First-principles data

SnIn2GeTe4 (space group P2/m) / MACE-MPA-0 (machine-learned potential) / lowest optical phonon frequency at Γ (imaginary shown as negative) 30.99 cm-1
La2CaSnO6 (lanthanum calcium tin oxide) (space group R-3) / r²SCAN / stiffness matrix element C33 173.3 GPa / stiffness matrix element C44 48.12 GPa / polycrystalline Poisson's ratio ν (Hill average) 0.285 / polycrystalline longitudinal elastic wave velocity vl 5.532 km/s / transverse wave speed cT in a polycrystalline solid 3.033 km/s / Debye characteristic temperature from elastic data 412.5 K
NbNiP8 (niobium nickel phosphide) (space group P-31c) / r²SCAN / bulk elastic modulus 126 GPa
ZnPo (space group F-43m), (110) surface / r2SCAN+rVV10 / surface ionization potential (IP) 4.88 eV
TiFe5Al4 intermetallic (space group P4/mmm) / r²SCAN / plasma frequency ωp 2.77 eV / RMS Fermi velocity 2.72 ×10⁵ m/s / product of electrical resistivity ρ and carrier mean free path λ 18.7 ×10⁻¹⁶ Ω m² / lowest Drude plasma frequency 1.27 eV / ħω_p (max) 3.27 eV / ρ0λ along the best axis 13.6 ×10⁻¹⁶ Ω m²
MgNiSnO(PO4)2 (space group Pnma) / r2SCAN+U / ⟨V_Bader⟩(Mg) 6.0 Å3 / ⟨V_Bader⟩(Ni) 9.2 Å3 / ⟨V_Bader⟩(Sn) 10.0 Å3 / ⟨V_Bader⟩(P) 2.8 Å3 / ⟨V_Bader⟩(O) 15.6 Å3
substitutional Ge on the In site at the TiN(001)/InP(001) interface, impurity sheet density 1.43×10¹⁴ cm⁻² / r²SCAN (remark: a nearly equal site gives another shift; an idealized interface; this method failed its lab check on Si and Ge) / segregation energy from bulk InP -0.42 eV
Na2BO2(OH) (space group Pnma) / HSE / theoretical energy band gap 5.73 eV